First-principles data

chromium disilicide (CrSi2) in P6<sub>4</sub>22 was studied in DFT (PBEsol), where its entropy at 298.15 K equals 52.14 J/(mol K). Measurements on it find a standard entropy of 13.96 cal/(mol K) (298 K).

beta-thulium pyrosilicate (Tm2Si2O7) was studied in r2SCAN meta-GGA, where its isochoric heat capacity (50 K) equals 30 J/(mol K), its isochoric heat capacity (100 K) equals 77 J/(mol K), its isochoric heat capacity (200 K) equals 145 J/(mol K), its isochoric heat capacity (298 K) equals 187 J/(mol K), its isochoric heat capacity (600 K) equals 242 J/(mol K) and its isochoric heat capacity (1000 K) equals 262 J/(mol K).

Within r2SCAN meta-GGA, LiHoO<sub>2</sub> in P2<sub>1</sub>/c is found to have a vibrational entropy (50 K) of 5.2 J/(mol K), a vibrational entropy (100 K) of 19.6 J/(mol K), a vibrational entropy (200 K) of 52.0 J/(mol K), a vibrational entropy (298 K) of 80.0 J/(mol K), a vibrational entropy (600 K) of 141.2 J/(mol K) and a vibrational entropy (1000 K) of 190.0 J/(mol K).

La<sub>2</sub>Pd<sub>6</sub>Si in R-3m was studied in r2SCAN meta-GGA, where its energy above hull equals 0.0 meV/atom, its cohesive energy equals 5.02 eV/atom, its states at Fermi level equals 0.39 per eV per atom, its unenhanced Sommerfeld coefficient equals 8.28 mJ/(mol K²) and its density equals 9.33 g/cm³.

La<sub>2</sub>Pt<sub>3</sub>Zn in Fmmm was studied in r2SCAN meta-GGA, where its energy above hull equals 53 meV/atom, its cohesive energy equals 5.45 eV/atom, its states at Fermi level equals 0.58 per eV per atom, its unenhanced Sommerfeld coefficient equals 8.16 mJ/(mol K²), its density equals 11.37 g/cm³ and its formation energy with spin-orbit coupling equals -1.021 eV/atom.

chalcopyrite CuAlSe2 in I-42d was studied in r2SCAN meta-GGA, where its mean linear thermal expansion coefficient at 300 K equals 7.997 10⁻⁶/K, its mean Grüneisen parameter at 300 K equals 0.982, its heat capacity at constant pressure at 300 K equals 92.32 J/(mol K) and its entropy at 298.15 K equals 133.00 J/(mol K).

Na<sub>3</sub>SmBr<sub>6</sub> in R-3 was studied in r2SCAN+rVV10, where its vibrational entropy (50 K) equals 91 J/(mol K), its vibrational entropy (100 K) equals 206 J/(mol K), its vibrational entropy (200 K) equals 359 J/(mol K), its vibrational entropy (298 K) equals 454 J/(mol K), its vibrational entropy (600 K) equals 626 J/(mol K) and its vibrational entropy (1000 K) equals 753 J/(mol K).

SrMg<sub>3</sub>Pt<sub>2</sub> in C2/m was studied in r2SCAN meta-GGA, where its energy above hull equals 41 meV/atom, its cohesive energy equals 3.78 eV/atom, its states at Fermi level equals 0.32 per eV per atom, its unenhanced Sommerfeld coefficient equals 4.56 mJ/(mol K²), its density equals 6.86 g/cm³ and its formation energy with spin-orbit coupling equals -0.700 eV/atom.

Mg<sub>8</sub>CuZn<sub>4</sub> in I4/m was studied in r2SCAN meta-GGA, where its energy above hull equals 90 meV/atom, its cohesive energy equals 1.83 eV/atom, its states at Fermi level equals 0.33 per eV per atom, its unenhanced Sommerfeld coefficient equals 10.0 mJ/(mol K²) and its density equals 3.55 g/cm³.

Within r2SCAN+rVV10, TlAgThSe<sub>3</sub> in Cmcm is found to have a vibrational entropy (50 K) of 63.6 J/(mol K), a vibrational entropy (100 K) of 134.4 J/(mol K), a vibrational entropy (200 K) of 226.8 J/(mol K), a vibrational entropy (298 K) of 283.8 J/(mol K), a vibrational entropy (600 K) of 387.0 J/(mol K) and a vibrational entropy (1000 K) of 463.2 J/(mol K).

the Pd<sub>2</sub>Sn intermetallic was studied in r2SCAN meta-GGA, where its volume change on forming from the elements equals -12.2 %, its heat of formation equals -167.4 kJ/mol, its energy above competing phases equals -7.5 kJ/mol, its Young's modulus equals 68.7 GPa, its bulk modulus equals 144 GPa and its shear modulus equals 24 GPa.

VMnCo<sub>2</sub> in P4/mmm was studied in r2SCAN meta-GGA, where its energy above hull equals 150 meV/atom, its cohesive energy equals 4.40 eV/atom, its states at Fermi level equals 0.51 per eV per atom, its unenhanced Sommerfeld coefficient equals 4.80 mJ/(mol K²) and its density equals 7.83 g/cm³.

Within r2SCAN meta-GGA, rhodium monoboride (RhB) in Pnma is found to have an energy above hull of 71 meV/atom, a cohesive energy of 6.18 eV/atom, a states at Fermi level of 0.10 per eV per atom, an unenhanced Sommerfeld coefficient of 0.46 mJ/(mol K²) and a density of 9.77 g/cm³.

Within r2SCAN meta-GGA, TaRh<sub>2</sub>Pt<sub>6</sub> in P4<sub>2</sub>/mnm is found to have an energy above hull of 0.0 meV/atom, a cohesive energy of 6.31 eV/atom, a states at Fermi level of 0.94 per eV per atom, an unenhanced Sommerfeld coefficient of 19.98 mJ/(mol K²), a density of 19.07 g/cm³ and a formation energy with spin-orbit coupling of -0.422 eV/atom.

Pd<sub>8</sub>CuSi<sub>2</sub> in C2/m was studied in r2SCAN meta-GGA, where its energy above hull equals 43 meV/atom, its cohesive energy equals 4.61 eV/atom, its states at Fermi level equals 0.36 per eV per atom, its unenhanced Sommerfeld coefficient equals 9.2 mJ/(mol K²) and its density equals 10.15 g/cm³.

CrSbO5 in C2/c was studied in r2SCAN+U, where its vibrational entropy (50 K) equals 9.1 J/(mol K), its vibrational entropy (100 K) equals 31.5 J/(mol K), its vibrational entropy (200 K) equals 82.6 J/(mol K), its vibrational entropy (298 K) equals 127.4 J/(mol K), its vibrational entropy (600 K) equals 227.5 J/(mol K) and its vibrational entropy (1000 K) equals 311.5 J/(mol K).

SrYIn<sub>4</sub>O<sub>8</sub> in R3m was studied in r2SCAN meta-GGA, where its energy above hull equals 120 meV/atom, its cohesive energy equals 4.98 eV/atom, its states at Fermi level equals 0.11 per eV per atom, its unenhanced Sommerfeld coefficient equals 3.6 mJ/(mol K²) and its density equals 6.00 g/cm³.

Within r2SCAN meta-GGA, In<sub>2</sub>PAs in P2<sub>1</sub>/m is found to have a lowest optical phonon at the zone centre (negative if imaginary) of 42.36 cm⁻¹, a mean linear thermal expansion coefficient at 300 K of 6.570 10⁻⁶/K, a mean Grüneisen parameter at 300 K of 0.783, a heat capacity at constant pressure at 300 K of 93.12 J/(mol K) and an entropy at 298.15 K of 140.52 J/(mol K).

TaCo<sub>5</sub>Al<sub>4</sub> in P4/mmm (pressurized to 12 GPa) was studied in PBEsol+DMFT, where its electronic heat capacity coefficient γ equals 9.68 mJ/(mol K²).

Within r2SCAN meta-GGA, Zr<sub>2</sub>Fe<sub>2</sub>Ge<sub>2</sub>C in C2/m is found to have an energy above hull of 47 meV/atom, a cohesive energy of 5.68 eV/atom, a states at Fermi level of 0.27 per eV per atom, an unenhanced Sommerfeld coefficient of 4.41 mJ/(mol K²) and a density of 7.27 g/cm³.

Mn<sub>2</sub>H<sub>2</sub>I<sub>7</sub> in P1 was studied in r2SCAN+U+rVV10, where its energy above hull equals 77 meV/atom, its states at Fermi level equals 0.18 per eV per atom, its unenhanced Sommerfeld coefficient equals 4.6 mJ/(mol K²), its density equals 4.68 g/cm³ and its formation energy with spin-orbit coupling equals -0.377 eV/atom.

Within PBEsol+DMFT, a (0001) slab of Sc<sub>3</sub>Rh<sub>2</sub> (about 11 Å thick, with lutetium in place of the outermost scandium) is found to have an electronic heat capacity coefficient γ of 8.550 mJ/(mol K²).

CrRh<sub>3</sub> in Pm-3m was studied in r2SCAN meta-GGA, where its vibrational entropy (50 K) equals 6.0 J/(mol K), its vibrational entropy (100 K) equals 33.2 J/(mol K), its vibrational entropy (200 K) equals 84.8 J/(mol K), its vibrational entropy (298 K) equals 121.2 J/(mol K), its vibrational entropy (600 K) equals 188.4 J/(mol K) and its vibrational entropy (1000 K) equals 238.8 J/(mol K).

Sr2GeO4 in I4/mmm was studied in r2SCAN meta-GGA, where its isochoric heat capacity (50 K) equals 20.3 J/(mol K), its isochoric heat capacity (100 K) equals 62.3 J/(mol K), its isochoric heat capacity (200 K) equals 116.2 J/(mol K), its isochoric heat capacity (298 K) equals 141.4 J/(mol K), its isochoric heat capacity (600 K) equals 164.5 J/(mol K) and its isochoric heat capacity (1000 K) equals 170.8 J/(mol K).